crystal, space group, experiment, functional, E_f [eV/atom]
Mg4HgO5, R-3m, -, r2SCAN+rVV10, -2.49
Sc8FeAg2, C2/m, -, r²SCAN, -0.10
double perovskite Sr2YSbO6, -, -, r²SCAN, -2.94
YSc4Ru5, P4/mmm, -, r²SCAN, -0.49
WPd6Pt2, C2/m, -, r²SCAN, -0.15
Nd2CoPtO6, P2_1/c, -, r2SCAN+U, -2.44
GeCl3, R-3, -, LDA, -1.01
Si(NH2)2F2, C2/m, -, r2SCAN+rVV10, -1.44
tetragonal calcium tungstate, -, formation enthalpy = -387 kcal/mol (298 K), vdW-DF2, -3.05
Sr3Lu4O9, R3, -, r²SCAN, -3.50
MoOF4 (molybdenum oxytetrafluoride), P2_1/c, formation enthalpy = -1380 kJ/mol (298 K), r2SCAN+rVV10, -2.63
TiVS4, C2/m, -, r2SCAN+rVV10, -1.26